First-principles data

- Ba₃Zn₄Ge₂ (space group No. 12), (110)-oriented surface, film thickness 16.5 Å: r2SCAN+SOC work function 3.09 eV
- LiMgTi3VN6 (space group C2), double counting: following, bands: pbesol, kelvin: 600: PBEsol+DMFT at 600 K, paramagnetic paramagnetic DMFT band gap 0.0 eV
- Ni₅BeGeSi (space group No. 38): r²SCAN net magnetization 0.00 μ_B/atom
- BiZn2SbO6 (space group R3), (11-20) surface, ending in 2 O over O and BiZn2Sb, from the bulk band edges: HSE06 E_vac − E_CBM 3.71 eV
- CrTeSe4 (space group P2/m), at 600 K: r2SCAN+rVV10 median group velocity of heat-carrying phonons along the direction of lowest thermal conductivity 0.98 km/s, median τph (heat carriers, lowest-κ direction) 22 ps
- CdHg3S2Te2 (space group Amm2), neutral Te vacancy (next to 4 Hg), 32-atom cell, from the pure elements: PET-MAD-S 1.6+D3(BJ) (machine-learned potential) E_f 1.55 eV
- Al₅C₃N(0001) [P6₃/mmc] with a LaCu₂(0001) [P6/mmm] overlayer: r2SCAN+rVV10 (remark: this method failed a lab check: work of separation) ideal work of separation 1.49 J/m²
- RuCu2Al3 (space group P4/mmm): r²SCAN λ at the reflectance dip 510 nm, dip reflectance 44 %
- ordered PbS₀.₅Se₀.₅ (space group No. 141), (110)-oriented surface, film thickness 10.6 Å: LDA work function 4.68 eV
- KSb₂Se₄ (space group No. 2), (011)-oriented surface, Se termination above Se and K, from the bulk band edges: HSE06 E_vac − E_CBM 3.30 eV
- CsRbSb₂O₄ (space group No. 5): r²SCAN volume per atom 22.8 A^3/atom
- CaIn₂Ga₄ (space group No. 63): r²SCAN σ_abs/V for a small spherical nanoparticle in water at λ = 400–700 nm 9.9 μm²/μm³, σ_abs/V for a small spherical nanoparticle in water at λ = 700–1350 nm 3.2 μm²/μm³
- ZrIr₂Pd (space group No. 123), neutral iridium on the zirconium site, supercell size: 32 atoms: r²SCAN avg. 1NN radial relaxation around the defect (+ outward, − inward) -0.057 Å, greatest distance moved by any host atom 0.065 Å
- Y₃ScO₆ (space group No. 148), substitutional nitrogen impurity at the oxygen site, site (0.03, 0.21, 0.4), multiplicity 18, Wyckoff letter f: r2SCAN with HSE06 band edges emission bandwidth at room temperature for electron capture by a center of charge 0 0.65 eV
- CuNi₂O₄ (space group No. 141): HSE06 theoretical VBM–CBM gap 1.48 eV
- LuNiAl (space group P-62m): r²SCAN electrical resistivity at 300 K 27.0 μΩ cm
- NiRhGe2 (space group Pmc21): r²SCAN σ_abs/V for a small spherical nanoparticle in water at λ = 400–700 nm 12 μm²/μm³, σ_abs/V for a small spherical nanoparticle in water at λ = 700–1350 nm 4.1 μm²/μm³
- layered α-LiAlO₂: r2SCAN+rVV10 crystallographic density Dx 3.45 g/cm³, energy relative to competing phases -89 meV/atom, crystal binding energy relative to isolated atoms 5.78 eV/atom; vs measured: density 3.401 g/cm³ (α)
- SrLa₂SnC (space group No. 123): r²SCAN principal component of the electric field gradient at the strontium site -16.3 ×10²¹ V/m², η of the EFG at Sr 0.00, magnitude of the Sr quadrupole coupling constant 120 MHz, highest NQR transition frequency for Sr 20.0 MHz, principal component of the electric field gradient at the lanthanum site -35.2 ×10²¹ V/m², η of the EFG at La 0.10
- β-CdP₂: r2SCAN+rVV10 formation energy -0.18 eV/atom
- Ni(111) [Fm3̄m] with a TmAu(111) [Pm3̄m] overlayer: r2SCAN+rVV10 ideal work of separation 3.13 J/m², smallest cross-interface atomic separation 2.56 Å, contact potential difference Φ(TmAu) − Φ(Ni) -1.27 eV
- non-crystalline W–Ni (73 at.% W and 27 at.% Ni): r²SCAN (remark: a learned potential made the glass; some cells are partly ordered) mass density ρm 16.9 g/cm³
- K₃Ag₂F₇ (space group No. 68), neutral fluorine vacancy (site 2 of 3), supercell size: 24 atoms: r²SCAN (remark: doubtful) D(E) averaged from about 0.4 eV below to about 0.4 eV above EF 0.261 states/eV per atom
- La2Pd3Sn5 (space group Ibam), 119Sn Mössbauer spectrum: r²SCAN average Mössbauer isomer shift (IS) referenced to CaSnO₃ or SnO₂ 1.89 mm/s
- Zn₂SnSe₄ (space group No. 82), T = 600 K: r2SCAN+rVV10 κL ∥ a (within one 100 nm grain) 2.1 W m⁻¹ K⁻¹, κL along b in a single 100 nm grain 2.1 W m⁻¹ K⁻¹, lattice thermal conductivity along the c axis within a single 100 nm grain 1.8 W m⁻¹ K⁻¹
- SiGe(100)/ZrGe interface: r2SCAN with HSE06 band edges n-SBH 0.74 eV, p-SBH 0.30 eV
- MgFeCr₄O₈ (space group No. 8): r2SCAN+U average Bader volume per Mg atom 5.2 Å3, average Bader volume per Fe atom 11.5 Å3, average Bader volume per Cr atom 7.7 Å3, average Bader volume per O atom 12.4 Å3
- Al(SO₄)F (space group No. 15), holes: r2SCAN + SOC (PF/τ)_max (300 K) 12 ×10¹⁰ W/(m K² s), (PF/τ)_max (600 K) 20 ×10¹⁰ W/(m K² s), (PF/τ)_max (900 K) 23 ×10¹⁰ W/(m K² s)
- V₅GaC₂ (space group No. 71): r²SCAN theoretical VBM–CBM gap 0.00 eV
- C₂H₈Cl₅Hg₂N (space group No. 14): r2SCAN+rVV10 shear elastic modulus 5.5 GPa, elastic modulus (E) 14.6 GPa, Poisson ratio 0.32, crystallographic density Dx 3.82 g/cm³, bulk modulus B 13.5 GPa, universal anisotropy factor AU 0.90
- Zr₄MnRh₃ (space group No. 123): r²SCAN shortest Zr–Rh bond length 2.80 Å, shortest Zr–Mn bond length 2.90 Å
- CdAs₂ (space group No. 98): HSE06 with spin-orbit coupling where it matters, at 300 K valence-band DOS effective mass md* from HSE06 0.51 m₀